Simulation summary

[SCAN] ordered AgZnIn0.5Ga0.5S3 (space group No. 1) (remark: doubtful: it includes the strain energy of another functional's geometry): energy of mixing from AgZnGaS3 and AgZnInS3 in the Cm structure = 1.502 meV/atom